Task: estimate the DFT-r2SCAN result for Zr4N5 in C2/m (remark: metallic, and in good metals electrons carry most of the heat).
Answer: electronic thermal conductivity by Wiedemann Franz at 300 K 8.3 W/(m K), bulk over shear modulus 1.75, longitudinal sound speed 7.93 km/s, transverse sound speed 4.52 km/s, mean sound speed 5.02 km/s, Debye temperature 632 K and minimum lattice thermal conductivity 1.7 W/(m K)

Q: What does DFT-r2SCAN give for YMo2Al4 in I4/mmm (remark: metallic, and in good metals electrons carry most of the heat)?
A: The electronic thermal conductivity by Wiedemann Franz at 300 K is 31 W/(m K), the bulk over shear modulus is 1.51, the longitudinal sound speed is 7.03 km/s, the transverse sound speed is 4.17 km/s, the mean sound speed is 4.61 km/s, the Debye temperature is 532 K and the minimum lattice thermal conductivity is 1.3 W/(m K).

Q: What does DFT-r2SCAN give for Zr5C3As2 in R-3m (remark: metallic, and in good metals electrons carry most of the heat)?
A: The electronic thermal conductivity by Wiedemann Franz at 300 K is 21 W/(m K), the bulk over shear modulus is 1.56, the longitudinal sound speed is 7.03 km/s, the transverse sound speed is 4.14 km/s, the mean sound speed is 4.58 km/s, the Debye temperature is 544 K and the minimum lattice thermal conductivity is 1.4 W/(m K).

Task: estimate the DFT-r2SCAN result for Ca2AuZn3 in Cm (remark: metallic, and in good metals electrons carry most of the heat).
Answer: electronic thermal conductivity by Wiedemann Franz at 300 K 26 W/(m K), bulk over shear modulus 2.56, longitudinal sound speed 3.74 km/s, transverse sound speed 1.89 km/s, mean sound speed 2.12 km/s, Debye temperature 229 K and minimum lattice thermal conductivity 0.55 W/(m K)

Q: What does DFT-r2SCAN give for Nb5B6 in Cmmm (T/K = 300) (remark: metallic, and in good metals electrons carry most of the heat; the lattice part leaves out scattering by electrons, so may be too high)?
A: The electronic thermal conductivity by Wiedemann Franz at 300 K is 59 W/(m K), the lattice thermal conductivity (a) is 120 W/(m K), the lattice thermal conductivity (b) is 70 W/(m K) and the lattice thermal conductivity (c) is 130 W/(m K).

Q: What does DFT-r2SCAN give for LaRhSi2 in R-3m (remark: metallic, and in good metals electrons carry most of the heat)?
A: The electronic thermal conductivity by Wiedemann Franz at 300 K is 19 W/(m K), the bulk over shear modulus is 3.00, the longitudinal sound speed is 5.27 km/s, the transverse sound speed is 2.53 km/s, the mean sound speed is 2.85 km/s, the Debye temperature is 316 K and the minimum lattice thermal conductivity is 0.80 W/(m K).

Q: What does DFT-r2SCAN give for RuRhGa2 in Fm-3m (remark: metallic, and in good metals electrons carry most of the heat)?
A: The electronic thermal conductivity by Wiedemann Franz at 300 K is 170 W/(m K), the bulk over shear modulus is 2.07, the longitudinal sound speed is 5.87 km/s, the transverse sound speed is 3.18 km/s, the mean sound speed is 3.55 km/s, the Debye temperature is 444 K and the minimum lattice thermal conductivity is 1.2 W/(m K).

Q: What does DFT-r2SCAN give for NbWB2 in Amm2 (remark: metallic, and in good metals electrons carry most of the heat)?
A: The electronic thermal conductivity by Wiedemann Franz at 300 K is 55 W/(m K), the bulk over shear modulus is 1.51, the longitudinal sound speed is 7.19 km/s, the transverse sound speed is 4.26 km/s, the mean sound speed is 4.72 km/s, the Debye temperature is 635 K and the minimum lattice thermal conductivity is 1.8 W/(m K).

Q: What does DFT-r2SCAN give for Sr2ZnGa3 in Cm (remark: metallic, and in good metals electrons carry most of the heat)?
A: The electronic thermal conductivity by Wiedemann Franz at 300 K (PBEsol) is 20 W/(m K), the bulk over shear modulus is 1.34, the longitudinal sound speed is 4.17 km/s, the transverse sound speed is 2.55 km/s, the mean sound speed is 2.82 km/s, the Debye temperature is 293 K and the minimum lattice thermal conductivity is 0.63 W/(m K).

Task: estimate the DFT-r2SCAN result for HfTi2C3 in Immm (remark: metallic, and in good metals electrons carry most of the heat).
Answer: electronic thermal conductivity by Wiedemann Franz at 300 K 47 W/(m K), bulk over shear modulus 1.35, longitudinal sound speed 8.01 km/s, transverse sound speed 4.89 km/s, mean sound speed 5.40 km/s, Debye temperature 724 K and minimum lattice thermal conductivity 2.0 W/(m K)

Q: What does DFT-r2SCAN give for Sc3GeN2 in P63/mmc (remark: metallic, and in good metals electrons carry most of the heat)?
A: The electronic thermal conductivity by Wiedemann Franz at 300 K is 22 W/(m K), the bulk over shear modulus is 1.38, the longitudinal sound speed is 7.96 km/s, the transverse sound speed is 4.83 km/s, the mean sound speed is 5.34 km/s, the Debye temperature is 659 K and the minimum lattice thermal conductivity is 1.7 W/(m K).

Task: estimate the DFT-r2SCAN result for Ba2CuN2 in I4/mmm (remark: metallic, and in good metals electrons carry most of the heat).
Answer: electronic thermal conductivity by Wiedemann Franz at 300 K 18 W/(m K), bulk over shear modulus 2.44, longitudinal sound speed 4.17 km/s, transverse sound speed 2.15 km/s, mean sound speed 2.40 km/s, Debye temperature 257 K and minimum lattice thermal conductivity 0.61 W/(m K)